With LDA, we obtain for Mo2Al (P-3m1) (remark: without LO-TO splitting) a highest zone-center phonon of 310 cm-1. Calculations on rhombohedral Sr2CuZn (R3m) with PET-MAD-S 1.6 (machine-learned potential) (remark: without LO-TO splitting) yield a highest zone-center phonon of 168 cm-1. Calculations on Pd7Zn (I4/mmm) with PET-OMAD-S (machine-learned potential) (remark: without LO-TO splitting) yield a highest zone-center phonon of 231 cm-1. Calculations on monoclinic Mg2Pd2TeSeO12 (C2) with PBEsol (remark: without LO-TO splitting) yield a highest zone-center phonon of 677 cm-1.